Calculated properties

Crystal	Symmetry	experimental value	Theory	Result
Ni$_6$AlSn	Fm$\bar{3}$m, no. 225	-	DFT (r2SCAN)	ρ 8.76 g/cm³; ΔE vs. competing phases 34 meV atom⁻¹; cohesive energy 4.57 eV per atom; electronic DOS g(E$_F$) 0.47 per eV per atom
La$_5$Ru$_2$	C2/c, no. 15	-	DFT (r2SCAN)	ρ 7.06 g/cm³; ΔE vs. competing phases 6 meV atom⁻¹; cohesive energy 4.89 eV per atom; electronic DOS g(E$_F$) 0.95 per eV per atom
SrCd$_2$Pt	Cmcm, no. 63	-	DFT (r2SCAN)	ρ 8.781 g/cm³; average distance from each atom to its closest neighbor 2.889 angstrom; lattice parameter a 4.451 angstrom; unit cell dimension b 10.68 angstrom; lattice constant c 8.079 angstrom; average distance from the Cd site to its 6 nearest neighbors 3.020 angstrom
Ra$_4$SnBi	I4mm, no. 107	-	DFT (r2SCAN)	ρ 6.80 g/cm³; ΔE vs. competing phases 77 meV atom⁻¹; cohesive energy 2.58 eV per atom; electronic DOS g(E$_F$) 0.39 per eV per atom
Cu$_2$MnWTe$_5$	C2, no. 5	-	r2SCAN+rVV10	ρ 7.14 g/cm³; cohesive energy 3.78 eV per atom; electronic DOS g(E$_F$) 0.31 per eV per atom
2H-molybdenum diselenide	-	density 6.9 g/cm³ (2H)	vdW-DF3-opt2	ρ 6.82 g/cm³; ΔE vs. competing phases 7 meV atom⁻¹
Ni3O	P6322	-	DFT (PBEsol)	ρ 8.034 g/cm³; average distance from each atom to its closest neighbor 1.930 angstrom; lattice parameter a 4.685 angstrom; lattice constant c 4.177 angstrom; average distance from the O site to its 6 nearest neighbors 1.930 angstrom
Cs$_2$AuIn$_3$Te$_6$	C2/c, no. 15	-	r2SCAN+rVV10	ρ 5.52 g/cm³; ΔE vs. competing phases 14 meV atom⁻¹; cohesive energy 3.06 eV per atom